Computed values

[r2SCAN+rVV10] Br4 Cl2 In2 Zr1 [C2/m]: avg. Bader charge (In) = 0.80 e, avg. Bader charge (Zr) = 2.32 e, avg. Bader charge (Br) = -0.64 e, avg. Bader charge (Cl) = -0.69 e
[r2SCAN+rVV10] CsLiPaTe3 [P21/m]: avg. Bader charge (Cs) = 0.79 e, avg. Bader charge (Li) = 0.87 e, avg. Bader charge (Pa) = 1.92 e, avg. Bader charge (Te) = -1.19 e
[r2SCAN] Ga2 Ru1 Y1 [P2_1/m]: avg. Bader charge (Y) = 1.64 e, avg. Bader charge (Ru) = -1.13 e, avg. Bader charge (Ga) = -0.25 e
[r2SCAN] Hf2 Nb1 Pt1 [P4/mmm]: avg. Bader charge (Hf) = 1.15 e, avg. Bader charge (Nb) = -0.47 e, avg. Bader charge (Pt) = -1.83 e
[r2SCAN] Al3 Ti1 V12 [Pmmm]: avg. Bader charge (Ti) = 0.70 e, avg. Bader charge (V) = 0.06 e, avg. Bader charge (Al) = -0.46 e
[r2SCAN] La1 Ni4 Zn1 [P-6m2]: avg. Bader charge (La) = 1.45 e, avg. Bader charge (Ni) = -0.36 e, avg. Bader charge (Zn) = -0.01 e
[r2SCAN+rVV10] Be1 Rb2 Te2 [Ibam]: avg. Bader charge (Rb) = 0.78 e, avg. Bader charge (Be) = 1.53 e, avg. Bader charge (Te) = -1.54 e
[r2SCAN] Ga1 Ir2 Zr1 [I4/mmm]: avg. Bader charge (Ir) = -1.15 e, avg. Bader charge (Zr) = 1.79 e, avg. Bader charge (Ga) = 0.52 e
[r2SCAN] Cr2 Ru1 Ta3 [P4/mmm]: avg. Bader charge (Ta) = 0.61 e, avg. Bader charge (Cr) = -0.28 e, avg. Bader charge (Ru) = -1.28 e
[r2SCAN] Al1 Ba2 Ge3 [Fmmm]: avg. Bader charge (Ba) = 1.19 e, avg. Bader charge (Al) = 1.06 e, avg. Bader charge (Ge) = -1.15 e
[r2SCAN+rVV10] Ba1 Bi2 Pt1 Rh1 [P2_1/m]: avg. Bader charge (Ba) = 1.30 e, avg. Bader charge (Rh) = -0.62 e, avg. Bader charge (Pt) = -1.07 e, avg. Bader charge (Bi) = 0.20 e
[r2SCAN+rVV10] Cr1 Sb1 Se3 [Pnma]: avg. Bader charge (Cr) = 1.25 e, avg. Bader charge (Sb) = 1.01 e, avg. Bader charge (Se) = -0.75 e
[r2SCAN] Au1 Ge3 Ni4 Y2 [P-4m2]: avg. Bader charge (Y) = 1.79 e, avg. Bader charge (Ni) = -0.41 e, avg. Bader charge (Au) = -0.86 e, avg. Bader charge (Ge) = -0.36 e
[r2SCAN] Co1 Pt2 Ti1 [P4/mmm]: avg. Bader charge (Ti) = 1.62 e, avg. Bader charge (Co) = 0.23 e, avg. Bader charge (Pt) = -0.92 e
[r2SCAN+rVV10] C10H4S4 [C222_1]: avg. Bader charge (C) = -0.16 e, avg. Bader charge (H) = 0.10 e, avg. Bader charge (S) = 0.30 e
[r2SCAN] Cu2 Rh3 Y1 [P6/mmm]: avg. Bader charge (Y) = 1.86 e, avg. Bader charge (Rh) = -0.57 e, avg. Bader charge (Cu) = -0.08 e
[r2SCAN] Ca2 Cu1 Ge4 Ni3 [P-4m2]: avg. Bader charge (Ca) = 1.40 e, avg. Bader charge (Ni) = -0.45 e, avg. Bader charge (Cu) = -0.19 e, avg. Bader charge (Ge) = -0.32 e
[r2SCAN+U] Ce1 O9 Pu2 Rb3 [Cm]: avg. Bader charge (Rb) = 0.85 e, avg. Bader charge (Ce) = 2.37 e, avg. Bader charge (Pu) = 2.62 e, avg. Bader charge (O) = -1.13 e
[r2SCAN+rVV10] C9H8O2S [P2_1]: avg. Bader charge (O) = -1.38 e, avg. Bader charge (S) = 2.62 e
[r2SCAN+rVV10] Ge1 I8 In3 Na3 [R-3m]: avg. Bader charge (Na) = 0.86 e, avg. Bader charge (In) = 0.64 e, avg. Bader charge (Ge) = 0.79 e, avg. Bader charge (I) = -0.66 e
[r2SCAN] P1 Te1 Y1 [Pnma]: avg. Bader charge (Y) = 1.80 e, avg. Bader charge (P) = -0.69 e, avg. Bader charge (Te) = -1.11 e
[r2SCAN] F1 La1 O1 [F-43m]: avg. Bader charge (La) = 2.22 e, avg. Bader charge (O) = -1.39 e, avg. Bader charge (F) = -0.83 e
[r2SCAN] Fe1 La6 [Pnma]: avg. Bader charge (La) = 0.28 e, avg. Bader charge (Fe) = -1.68 e
[r2SCAN] Co4 In5 Pd1 [P4/mmm]: avg. Bader charge (Co) = -0.28 e, avg. Bader charge (Pd) = -0.60 e, avg. Bader charge (In) = 0.34 e